Computed values

## fluorite calcium fluoride
RPBE results
unit cell volume (12 atoms): 176.6 Å³
volume per atom: 14.72 Å³

## Y2TeF4 (R-3m)
r2SCAN results
unit cell volume (hexagonal axes): 325.3 Å³
number of atoms in the cell: 21

## α-cesium lead iodide
WC results
unit cell volume (5 atoms): 247.6 Å³

## TiAl2 (P63/mmc)
PET-OMat-S (machine-learned potential) results
unit cell volume (Z = 4): 193.5 Å³

## KCr3O8 (C2/m)
r2SCAN+U results
unit cell volume: 355.4 Å³
number of atoms in the cell: 24

## Pd2AuCd8 (Immm)
r2SCAN results
unit cell volume (22 atoms): 426.4 Å³
volume per atom: 19.38 Å³

## zirconium digermanide (P4/nmm)
rSCAN results
unit cell volume (6 atoms): 114.0 Å³
volume per atom: 19.01 Å³

## dicobalt silicide (P63/mmc)
LDA results
unit cell volume: 60.55 Å³
number of atoms in the cell: 6

## Cu2Ga2Se3S (C2)
HSEsol results
unit cell volume (16 atoms): 329.0 Å³

## EuBe13 (Fm-3c)
r2SCAN results
unit cell volume: 1090 Å³
number of formula units Z: 8

## CsHgAsO4 (P21/m)
r2SCAN results
unit cell volume (14 atoms): 268.1 Å³

## Hf10CoSb5 (I422)
PBE results
unit cell volume (Z = 2): 670.4 Å³
volume per atom: 20.95 Å³

## HfVSi4 (Amm2)
PET-OMAD-S (machine-learned potential) results
unit cell volume (Z = 2): 171.8 Å³

## Ta (Fm-3m)
PBE results
unit cell volume (4 atoms): 75.32 Å³
volume per atom: 18.83 Å³

## C16H6Cl2N4 (P21/c)
PET-OMAD-S+D3(BJ) (machine-learned potential) results
unit cell volume (Z = 2): 606.7 Å³

## Zr4C3 (R-3m)
SevenNet-l3i5 (machine-learned potential) results
unit cell volume (hexagonal axes): 314.0 Å³
number of atoms in the cell: 21

## Ga2AlPSb2 (Imm2)
PET-OMat-S (machine-learned potential) results
unit cell volume: 319.0 Å³
number of atoms in the cell: 12

## omega-phase zirconium
revTPSS results
unit cell volume (3 atoms): 67.73 Å³

## CoPtNi (P3m1)
PET-OMat-S (machine-learned potential) results
unit cell volume: 38.29 Å³
number of formula units Z: 1

## Ta2Ge (Pnma)
r2SCAN results
unit cell volume (12 atoms): 202.3 Å³
volume per atom: 16.86 Å³

## Ta2Pt3 (I4/mmm)
r2SCAN results
unit cell volume: 159.8 Å³
number of atoms in the cell: 10

## La2Pd2Sn (P4/mbm)
r2SCAN results
unit cell volume (Z = 2): 248.0 Å³

## HfZrSn2S8 (I-4m2)
r2SCAN results
unit cell volume: 569.0 Å³
number of atoms in the cell: 24

## Zr3CoAl3Si2 (P-62m)
r2SCAN results
unit cell volume (Z = 1): 148.0 Å³

## CuAu-ordered GaAlN2 (P-4m2)
PET-OMat-S (machine-learned potential) results
unit cell volume (4 atoms): 44.76 Å³

## VPO5 (C2/m)
PBEsol results
unit cell volume (28 atoms): 331.0 Å³
volume per atom: 11.82 Å³

## cubic calcium hexafluorozirconate (Fm-3m)
r2SCAN results
unit cell volume: 621.4 Å³
number of atoms in the cell: 32

## Ba4PbSeI2 (P2/m)
WC results
unit cell volume (8 atoms): 330.7 Å³

## RhAs4 (Ia-3d)
r2SCAN+rVV10 results
unit cell volume: 2450 Å³
number of formula units Z: 24
volume per atom: 20.42 Å³

## La2GeI2 (R-3m)
rev-vdW-DF2 results
unit cell volume (hexagonal axes): 556.3 Å³
number of formula units Z: 3

## Sc3Rh2Pt (P4/mmm)
SOGGA11 results
unit cell volume: 104.9 Å³
number of atoms in the cell: 6

## Li4CuAlSi2 (P-4m2)
r2SCAN+rVV10 results
unit cell volume: 105.8 Å³
number of atoms in the cell: 8